Computed values

## CaPdPtIn5 in Imm2, #44
r²SCAN results
principal EFG component Vzz at the Ca site: 3.05 ×10²¹ V/m²
Ca quadrupolar asymmetry parameter ηQ: 0.25
magnitude of the Ca quadrupole coupling constant: 3.01 MHz
highest ν_NQR(Ca): 0.641 MHz
principal EFG component Vzz at the Pd site: 2.23 ×10²¹ V/m²